{"formula": "Ba2IClF2", "sg": "P4mm", "xc": "r²SCAN+rVV10", "conduction-band density-of-states effective mass [m0]": 0.56, "conduction-band effective DOS at room temperature [per cm³]": 1.1e+19, "gap to the next-higher conduction band [eV]": 0.71, "hole effective mass [m0]": 2.0, "m*_DOS,h [m0]": 5.1, "effective valence band density of states (300 K) [per cm³]": 2.9e+20}